DFT results

DD-RSH-CAM gives C incorporated on the O sublattice in MgO an ε(-/0) − Ev of 5.21 eV, an Ec − ε(-/0) of 3.36 eV, an ε(2-/-) − Ev of 6.30 eV and an Ec − ε(2-/-) of 2.27 eV.